{"formula": "C12H8N2O4", "sg": "P-1", "xc": "HSE06+D3", "largest N–ligand distance in the first coordination shell [Å]": 1.338}